1. L12 NbRh₃: SCAN K_0 282 GPa
2. BPTi₂ (space group P6₃/mmc): PBEsol K_0 169 GPa
3. Y₈MgC₄ (yttrium magnesium carbide) (space group C2/m): r²SCAN K_0 67 GPa
4. RhPt₂Zn₅ intermetallic (space group I4/mmm): r²SCAN K_0 167 GPa
5. Ti₄TaC₄ (titanium tantalum carbide) (space group C2/m): r²SCAN K_0 222 GPa
6. Sc2B3C (space group Cmcm): r²SCAN K_0 177 GPa
7. NbPtAg₃Pd intermetallic (space group Pm): PBEsol K_0 171 GPa
8. Hf₂V₃Si₄ (hafnium vanadium silicide) (space group P2₁/c): r²SCAN K_0 183 GPa
9. Be₂GeP₄Si (space group I4̄): r²SCAN K_0 95 GPa
10. As₂Cu₂Mn₂Te₂Y (space group P3̄m1): r²SCAN K_0 30 GPa
11. C₄H₁₀Bi (space group P2₁/c): r2SCAN+rVV10 K_0 10 GPa
12. LaPd₂In₂ intermetallic (space group P2₁/m): r²SCAN K_0 90 GPa
13. La₂MgRh₃Ga₄ intermetallic (space group P4̄m2): r²SCAN K_0 101 GPa
14. LaC₈ (lanthanum carbide) (space group P6/mmm): r²SCAN K_0 183 GPa
15. HoCo₂Ge₂ (holmium cobalt germanide) (space group I4/mmm): r²SCAN K_0 127 GPa
16. Ba6Cu11F34 (space group P-1): r²SCAN K_0 59 GPa
17. Ru₃Rh₇ intermetallic (space group C2/m): r²SCAN K_0 298 GPa
18. C₆H₁₄N₄S₂ (space group P1̄): r2SCAN+rVV10 K_0 13 GPa
19. NbTi₅C₆ (niobium titanium carbide) (space group P3̄m1): GFN1-xTB (tight binding) K_0 268 GPa
20. Co3GaGe2 (space group P6/mmm): MACE-MPA-0 (machine-learned potential) K_0 157 GPa
21. Sr2LaRuO6 (space group R-3): PBE0 (remark: not the ground state) K_0 131 GPa
22. Mg6CdAl (space group P4/mmm): PBEsol K_0 45 GPa
23. Zr₂Al₄C₅ (zirconium aluminum carbide) (space group R3̄m): r²SCAN K_0 193 GPa
24. As₄BeSi₂Zn (space group I4̄): N12 K_0 82 GPa